Computed values

crystal  space group  theory  result
ordered Hg<sub>0.5</sub>Cd<sub>0.5</sub>S<sub>0.5</sub>Se<sub>0.5</sub>  P3m1  WC  unit cell volume 109.4 Å³; number of atoms in the cell 4
Ga<sub>3</sub>BP<sub>4</sub>  P-43m  DFT-r2SCAN  unit cell volume 144.8 Å³; number of atoms in the cell 8; volume per atom 18.09 Å³
C (carbon)  P4<sub>3</sub>2<sub>1</sub>2  Tersoff (force field)  unit cell volume 68.98 Å³; number of atoms in the cell 12
V2Se5  I4/mmm  PET-MAD-S 1.6 (machine-learned potential)  unit cell volume 476.5 Å³; number of formula units Z 2